{"compound": "Cr2Be3B", "space_group": "P63/mmc", "method": "r²SCAN", "volume of the unit cell (12 atoms) [Å³]": 98.88, "volume per atom [Å³]": 8.240}
{"compound": "hexagonal diamond tin", "method": "PET-OMat-S (machine-learned potential)", "volume of the unit cell [Å³]": 147.1, "number of atoms in the cell": 4}
{"compound": "K4H4TeSSe2", "space_group": "Cm", "method": "HSE06", "volume of the unit cell (Z = 2) [Å³]": 655.7}
{"compound": "Nb₂NiSi₂", "space_group": "C2/m, No. 12", "method": "BEEF-vdW", "cell volume [Å³]": 143.5, "number of atoms in the cell": 10, "volume per atom [Å³]": 14.35}
{"compound": "YScS₃", "space_group": "Fddd, No. 70", "method": "r²SCAN", "cell volume V (80 atoms) [Å³]": 1913}
{"compound": "matlockite-type BaFI", "space_group": "P4/nmm", "method": "r²SCAN", "conventional cell volume [Å³]": 175.4, "number of atoms in the cell": 6}
{"compound": "ZrO₂ (zirconia)", "space_group": "P4₂/nmc, No. 137", "method": "r²SCAN", "conventional cell volume [Å³]": 67.81, "number of formula units Z": 2}
{"compound": "GeSn₂N₄", "space_group": "P2₁/m, No. 11", "method": "r²SCAN", "volume of the unit cell [Å³]": 214.1, "number of formula units Z": 2}
{"compound": "Co₅Ir", "space_group": "C2/m, No. 12", "method": "r²SCAN", "cell volume V [Å³]": 139.7, "number of formula units Z": 2}
{"compound": "Li₄Bi₂WO₁₀", "space_group": "Pc, No. 7", "method": "r²SCAN+U", "volume of the unit cell [Å³]": 398.1, "number of atoms in the cell": 34}
{"compound": "Al₄TeSe₂S", "space_group": "P3m1, No. 156", "method": "LDA", "cell volume V [Å³]": 196.8, "number of formula units Z": 1, "volume per atom [Å³]": 24.60}
{"compound": "BaHg₂As₂", "space_group": "Pnma, No. 62", "method": "r²SCAN", "unit cell volume (Z = 4) [Å³]": 549.6}